Calculated properties

Formula  Space group  Case  Method  Electron effective mass m* [m0]
ZnTa2O6  C2  +2.4% biaxial strain in the (001) plane  DFT (PBEsol)  1.12
AgInMoO5  No. 15  -  r2SCAN meta-GGA  1.10
Ba2FHI2  No. 115  -  DFT (PBEsol)  0.49
C28H28Br2N2O12  No. 2  -  r2SCAN+rVV10  22.00
W2SeTe3  P2/m  sheet, 1 layer  HSE06 hybrid DFT  0.33
NaCd2GaSeS3  Cm  -  DFT (PBEsol)  0.16
F8Li3Ti  No. 63  -  r2SCAN meta-GGA  11.00
Ba2F2HgSe2  No. 115  -  WC  0.27
Na2FeF6  I4/mmm  -  r2SCAN+U  1.40
Cs3Se6Sr2U  No. 12  -  r2SCAN+rVV10  8.10
AsBa4P3Zn2  No. 8  -  r2SCAN meta-GGA  0.48
N7Pa3Pu  No. 63  -  r2SCAN meta-GGA  2.30